Calculated properties

[PET-OMat-S+D3(BJ) (machine-learned potential)] potassium niobate (KNbO₃) [C2/m]: volume of the unit cell = 321.9 Å³, number of formula units Z = 4, volume per atom = 16.09 Å³
[r²SCAN+rVV10] Rh₃SbTe [Cmcm]: conventional cell volume (Z = 4) = 353.4 Å³
[r²SCAN+rVV10] Ba₆P₃S [P2₁/c]: unit cell volume = 750.4 Å³, number of atoms in the cell = 20, volume per atom = 37.52 Å³
[r²SCAN] Ca₃N [R-3c]: cell volume (hexagonal axes) = 708.5 Å³, number of formula units Z = 6
[GGA-PBEsol] Ti₂NbIr [P4₂/mmc]: unit cell volume = 125.8 Å³, number of formula units Z = 2
[vdW-DF-cx] IrAgCuIn [Pmmm]: unit-cell volume = 62.38 Å³, number of atoms in the cell = 4
[r²SCAN+rVV10] AgTeSe₃ [C2/m]: volume of the conventional unit cell = 508.8 Å³, number of formula units Z = 4
[GGA-PBEsol] Ti₄P₃S [P-6m2]: volume of the conventional unit cell = 120.6 Å³, number of atoms in the cell = 8
[r²SCAN+U] Hg₄CoI₁₀ [I-4]: unit cell volume = 1870 Å³, number of atoms in the cell = 30
[PET-OMAD-S (machine-learned potential)] AlB2-type tantalum diboride [P6/mmm]: volume of the conventional unit cell = 27.10 Å³, number of atoms in the cell = 3
[PET-OMAD-S (machine-learned potential)] TiAl [I41/amd]: cell volume V = 128.2 Å³, number of atoms in the cell = 8
[r²SCAN] copper (Cu): unit cell volume = 45.89 Å³, number of atoms in the cell = 4, volume per atom = 11.47 Å³
[MACE-MPA-0 (machine-learned potential)] Co₂GeSi [P2₁]: volume of the conventional unit cell = 92.31 Å³, number of formula units Z = 2
[r²SCAN] Rb₃AuSn₄ [Pmmn]: unit cell volume (Z = 2) = 636.2 Å³
[SevenNet-l3i5 (machine-learned potential)] Cd₄FeOTe₄ [I-4]: unit cell volume = 600.5 Å³, number of atoms in the cell = 20, volume per atom = 30.03 Å³
[SevenNet-l3i5 (machine-learned potential)] SrMgCu₂ [R3m]: cell volume (hexagonal axes) = 278.8 Å³, number of formula units Z = 3, volume per atom = 23.23 Å³
[r²SCAN] LiZrIrSi [F-43m]: cell volume = 236.9 Å³, number of formula units Z = 4
[r²SCAN+rVV10] SrCaOI₂ [C2/m]: cell volume V = 591.2 Å³, number of atoms in the cell = 20
[GGA-PBEsol] BaSr₂As₂ [P-3m1] (remark: doubtful: two programs disagree under PBEsol): unit cell volume (5 atoms) = 176.4 Å³
[MACE-MPA-0 (machine-learned potential)] Pt₂Al₃ [P-3m1]: cell volume (5 atoms) = 80.80 Å³
[sX-LDA] MgHg₂ZnTe₄ [I-4]: conventional cell volume = 512.4 Å³, number of formula units Z = 2
[SevenNet-l3i5 (machine-learned potential)] hafnium silicate (HfSiO₄) [I4₁/amd]: unit cell volume = 263.6 Å³, number of formula units Z = 4, volume per atom = 10.98 Å³
[r²SCAN] strontium tellurate (SrTeO₄) [Pbcn]: conventional cell volume = 370.4 Å³, number of formula units Z = 4
[PET-OMat-S+D3(BJ) (machine-learned potential)] InAlSSe [P3m1]: unit cell volume = 199.8 Å³, number of formula units Z = 2, volume per atom = 24.97 Å³
[r²SCAN] TiOsTl₂ [F-43m]: unit cell volume = 305.9 Å³, number of atoms in the cell = 16
[PET-OMAD-S (machine-learned potential)] niobium arsenide (NbAs) [Fm-3m]: unit cell volume (8 atoms) = 143.0 Å³, volume per atom = 17.87 Å³
[PW91] tungsten mononitride (WN) [P6₃mc]: conventional cell volume (4 atoms) = 47.57 Å³, volume per atom = 11.89 Å³
[HSE06+D3] Ag2HgSnSe4 [Pmn21]: volume of the conventional unit cell (16 atoms) = 430.6 Å³
[PET-OMat-S (machine-learned potential)] ZrTaCN [R3m]: volume of the unit cell (hexagonal axes, Z = 3) = 141.0 Å³
[HSE06] Sr₂MgSn₃ [Cm]: cell volume = 367.0 Å³, number of formula units Z = 2
[GGA-PBEsol] tellurium trioxide (TeO₃) [P6₃22]: unit cell volume = 88.75 Å³, number of formula units Z = 2, volume per atom = 11.09 Å³
[rigid-ion Morse (force field)] Mg₂SnGeO₆ [R3]: unit cell volume (hexagonal axes) = 311.8 Å³, number of formula units Z = 3